First-principles data

calcite-type VBO3 (R-3c), neutral V vacancy, V-rich / r²SCAN+U / change of net moment -5 μB
FeRhPt2 (P4/mmm) / r2SCAN / resistivity times mean free path along worst axis 14.6 ×10⁻¹⁶ Ω m² / spin polarisation of current 24 %
TlScGa2Br6 (R3) / r²SCAN+rVV10 / mean electron mass 2.90 m_e
CmHP₄O₁₂ (P1̄) / r2SCAN / energy above hull 0.0 meV/atom / cohesive energy 5.44 eV/atom / density 4.01 g/cm³ / net moment 7 μB per formula unit / formation energy with spin-orbit coupling -2.451 eV/atom
Pb₆PtSr (P4/mmm) / r2SCAN / density of states within about 0.2 eV of the Fermi level 0.460 states/eV per atom
Cd₃Sb₃Tl₂ (C2/m) / r²SCAN+rVV10 shifted to the HSE06 gap / refractive index at long wavelengths 5.03 / electronic permittivity 25.3 / refractive index at 589 nm 5.04 / birefringence at long wavelengths 0.604 / birefringence at 589 nm 0.568 / onset of direct absorption at 1 per μm 0.64 eV
Cs2TcI6 (Fm-3m) / r²SCAN+rVV10 / mean electron mass 1.50 m_e
BeTe₄Zn₃ (P4̄3m) / HSE06 / theoretical band gap 2.78 eV
Pd₆Sn₄Sr (P6̄m2) / r2SCAN / plasma frequency 3.62 eV / rms Fermi velocity 5.24 ×10⁵ m/s / resistivity times mean free path 21.0 ×10⁻¹⁶ Ω m² / lowest plasma frequency 3.15 eV / highest plasma frequency 4.43 eV / resistivity times mean free path along best axis 15.2 ×10⁻¹⁶ Ω m²
Hg2SO4 (P2/c) / r²SCAN+rVV10 / electron mass (at 7° from a) 0.23 m_e / electron mass (at 7° from the normal to the ab plane) 0.61 m_e / electron mass (along b) 0.66 m_e
WSe₂(0001) covered by NaHF₂(011̄2) / r²SCAN+rVV10 / work of separation 0.223 J/m² / shortest distance across 3.17 Å / interface dipole -0.0255 eV
Mo₄S₃SeTe₄ (P3m1), chlorine-for-tellurium substitution (ClTe) (site 1 of 4), 1 in 12 / rev-vdW-DF2 / substitution energy -0.53 eV
TiSi₂ deposited on Si(111), with interfacial Sc / r²SCAN with HSE06 band edges (remark: this method failed its lab check) / electron barrier 0.34 eV / hole barrier 0.78 eV
AuGa₃Sc₂ (Pmm2) / r2SCAN / elastic constant (C44) 65.4 GPa / elastic constant (C55) 63.4 GPa / elastic constant (C66) 62.2 GPa
Co₃FeLi₄O₁₆P₄ (Pm), temperature: 300 / Boltzmann equation in PET-OMat, on a structure that the potential relaxed and DFT didn't (remark: without scattering by spins) / mean lattice thermal conductivity at 300 K by the Boltzmann equation in a learned potential 2.28 W/(m K) / lattice thermal conductivity in its best direction at 300 K by the Boltzmann equation in a learned potential 2.63 W/(m K) / lattice thermal conductivity in its worst direction at 300 K by the Boltzmann equation in a learned potential 1.91 W/(m K) / ratio of the best direction's lattice thermal conductivity to the worst's at 300 K by the Boltzmann equation in a learned potential 1.37 / mean lattice thermal conductivity with one isotope of each element at 300 K by the Boltzmann equation in a learned potential 2.29 W/(m K) / lattice thermal conductivity along a at 300 K by the Boltzmann equation in a learned potential 2.31 W/(m K)
BiLaSn(151) surface (Cmcm) / r²SCAN+rVV10 / surface energy 1.00 J/m2